Computed values

According to r²SCAN+U, Na2Mn2PdO6 (space group C2/m) has an E(VB) − E(VB−1) in the spin channel of the valence-band maximum of 0.68 eV.

At the r²SCAN+U level, MnSO₄ (space group F4̄3m, #216) shows an E(VB) − E(VB−1) in the spin channel of the valence-band maximum of 0.00 eV.

At the DFT (r2SCAN) level, MnSiN₂ (space group Pna2₁, #33) shows an E(VB) − E(VB−1) in the spin channel of the valence-band maximum of 0.15 eV.

According to r²SCAN+rVV10, UHBr₂ (space group R3m, #160) has an E(VB) − E(VB−1) in the spin channel of the valence-band maximum of 0.00 eV.

At the r²SCAN+U level, Cs₂NiF₅ (space group P4/mmm, #123) shows an E(VB) − E(VB−1) in the spin channel of the valence-band maximum of 0.38 eV.

At the r²SCAN+U+rVV10 level, CdI2-type TiCl₂ shows an E(VB) − E(VB−1) in the spin channel of the valence-band maximum of 0.02 eV.

According to r²SCAN+rVV10, MgInPuCl₆ (space group P3̄1c, #163) has an E(VB) − E(VB−1) in the spin channel of the valence-band maximum of 0.00 eV and an energy offset to the valence-band maximum of the other spin channel of 0.69 eV.

According to r²SCAN+rVV10, Cs₂RbRhO₂ (space group Pnnm, #58) has an E(VB) − E(VB−1) in the spin channel of the valence-band maximum of 0.00 eV.

According to r²SCAN+U+rVV10, TiI₂Cl (space group Amm2, #38) has an E(VB) − E(VB−1) in the spin channel of the valence-band maximum of 0.00 eV.

At the DFT (r2SCAN) level, Li₃Sc₃RhO₈ (space group R3̄m, #166) shows an E(VB) − E(VB−1) in the spin channel of the valence-band maximum of 0.03 eV.

At the r²SCAN+U level, Fe₉Ti₇O₂₄ (space group P1, #1) shows an E(VB) − E(VB−1) in the spin channel of the valence-band maximum of 0.05 eV and an energy offset to the valence-band maximum of the other spin channel of 0.09 eV.

According to DFT (r2SCAN), Li₃NiCr₃S₈ (space group R3̄m, #166) has an E(VB) − E(VB−1) in the spin channel of the valence-band maximum of 0.00 eV.

At the r²SCAN+rVV10 level, Tl₃CePu₂S₆ (space group C2/m, #12) shows an E(VB) − E(VB−1) in the spin channel of the valence-band maximum of 0.48 eV and an energy offset to the valence-band maximum of the other spin channel of 1.22 eV.

At the DFT (r2SCAN) level, AgPdIrF₆ (space group P4₂nm, #102) shows an E(VB) − E(VB−1) in the spin channel of the valence-band maximum of 0.00 eV.

According to r²SCAN+U, AcCrAsO6 (space group C2) has an E(VB) − E(VB−1) in the spin channel of the valence-band maximum of 0.05 eV.

At the r²SCAN+U level, Li₂NiO₂ (space group P3̄m1, #164) shows an E(VB) − E(VB−1) in the spin channel of the valence-band maximum of 0.00 eV.

According to DFT (r2SCAN), Ba₂Ti₃Ir₄O₁₈ (space group P2₁/c, #14) has an E(VB) − E(VB−1) in the spin channel of the valence-band maximum of 0.00 eV.

At the r²SCAN+U level, Na₂FeCl₄ (space group Pbam, #55) shows an E(VB) − E(VB−1) in the spin channel of the valence-band maximum of 0.61 eV.